DFT results

r2SCAN+rVV10 run on C6HCl6N [Pbcm, #57] finished: E_form = -0.11 eV atom⁻¹
r²SCAN run on BaMgAg4In2 [R-3m, #166] finished: E_form = -0.22 eV atom⁻¹
HSE run on K2AlH5 [P4/mmm, #123] finished: E_form = -0.26 eV atom⁻¹
r²SCAN run on Ir2GaB2 [I4/mmm, #139] finished: E_form = -0.31 eV atom⁻¹
r²SCAN run on CuAu-ordered InAlAs2 [P-4m2] finished: E_form = -0.49 eV atom⁻¹
r²SCAN run on ordered V2W0.5Mo0.5 [F-43m, #216] finished: E_form = -0.02 eV atom⁻¹
AM05 run on ordered In0.6Al0.4N [I-4m2, #119] (remark: doubtful: it includes the strain energy of another functional's geometry) finished: E_form = -0.44 eV atom⁻¹
r2SCAN+rVV10 run on CaAlCl5 [C2/c, #15] finished: E_form = -2.21 eV atom⁻¹
r2SCAN+rVV10 run on AuSn2SiAs3 [P1, #1] finished: E_form = -0.07 eV atom⁻¹
r²SCAN run on Al35MoN36 [P3m1, #156] finished: E_form = -1.55 eV atom⁻¹
PET-OMat-S (machine-learned potential) run on AlGa4Sb3As2 [R3m] finished: E_form = -0.20 eV atom⁻¹
r²SCAN run on FrZnF3 [Pm-3m, #221] finished: E_form = -2.67 eV atom⁻¹
r2SCAN+U run on SrPuCl6 [R-3, #148] finished: E_form = -2.32 eV atom⁻¹
r2SCAN+rVV10 run on Na2ZnSnS4 [Pc, #7], spin polarisation off finished: E_form = -0.98 eV atom⁻¹
r2SCAN+rVV10 run on Nd3Bi2O2 [I4/mmm, #139] finished: E_form = -2.29 eV atom⁻¹
r2SCAN+D3(BJ)-ATM run on AgP3O8 [C2/m] (remark: doubtful: it relaxed to a cell whose proportions differ from the given one's by over 8%) finished: E_form = -1.93 eV atom⁻¹
DFT-LDA run on HgAlSbTe [R3m] finished: E_form = -0.17 eV atom⁻¹
PBEsol+D3 run on NaSr2LaTe4 [P2/m] finished: E_form = -1.61 eV atom⁻¹
r2SCAN+rVV10 run on C8H4ClN2OTl [P2_1/c, #14] finished: E_form = 0.04 eV atom⁻¹
r²SCAN run on YCd3 [Cmcm, #63] finished: E_form = -0.33 eV atom⁻¹
r²SCAN run on ZrTiN [Pmmn, #59] finished: E_form = -1.35 eV atom⁻¹
r2SCAN+rVV10 run on Cu2ReCl6 [P2_1/c, #14] finished: E_form = -0.77 eV atom⁻¹
r2SCAN+rVV10 run on TaMoTe4 [Pmn2_1, #31] finished: E_form = -0.36 eV atom⁻¹
r2SCAN+rVV10 run on Mg2InSb2 [P-3m1, #164] finished: E_form = -0.29 eV atom⁻¹